Simulation summary

[DFT-PBEsol] Ir₄CuZnGa₂ (P4/mmm): unit cell volume = 107.3 Å³, number of formula units Z = 1, volume per atom = 13.41 Å³
[DFT-PBEsol] Ti₂NbCu₆ (P6/mmm): unit cell volume = 116.5 Å³, number of formula units Z = 1, volume per atom = 12.94 Å³